We ran PBEsol on PdCu (Pmmn) (on the lattice of PdAg) and found that its Fermi velocity averaged over the Fermi surface is 3.454 10⁵ m/s, its Hill-averaged shear modulus G_H is 26.51 GPa, its isotropic Young's modulus in the Voigt–Reuss–Hill (VRH) scheme is 69.89 GPa, its Poisson's ratio (Hill) is 0.318, its longitudinal wave velocity of the polycrystalline aggregate is 3.304 km/s and its S-wave velocity of the polycrystalline material is 1.707 km/s.
When InSb2Sn (Cmmm, orthorhombic) (in the unit cell of AuSnSb2) is calculated with LDA (remark: doubtful), the Fermi velocity averaged over the Fermi surface is 9.262 10⁵ m/s.